Calculated properties

formula & symmetry & system & method & magnetic moment [μB/atom] \\
\hline
NiPdF4 & #30 & - & r2SCAN+U & 0.00 \\
FeTi2S4 & #227 & under an applied pressure of 4 GPa & r2SCAN meta-GGA & 0.05 \\
CaRuO4 & #2 & - & r2SCAN meta-GGA & 0.00 \\
Zr2CrGe2C & #166 & - & r2SCAN meta-GGA & 0.00 \\
Pu6P5Cl & #12 & - & r2SCAN meta-GGA & 0.00 \\
InV6Se8 & #147 & - & r2SCAN meta-GGA & 0.00 \\
Os2Co3Ge & #164 & using the Fe2Co3Ge cell parameters & SCAN & 0.60 \\
copper molybdate & #15 & - & TASK & 0.17 \\
Ca3Sn2O7 & #36 & - & r2SCAN meta-GGA & 0.00 \\
Tl2AlCr2S6 & #12 & - & r2SCAN meta-GGA & 0.49 \\
LiPd2Bi & #225 & - & r2SCAN+rVV10 & 0.00 \\
Cu3TiBr2F6 & #12 & - & r2SCAN+U & 0.08 \\
BiSb2Te3 & P-3m1 & - & rev-vdW-DF2 & 0.00 \\
Li3UNp3S8 & #166 & - & r2SCAN meta-GGA & 0.93 \\
CaMnCoSi2 & #119 & - & r2SCAN meta-GGA & 0.49 \\
BaNiRh2 & #166 & - & r2SCAN meta-GGA & 0.00 \\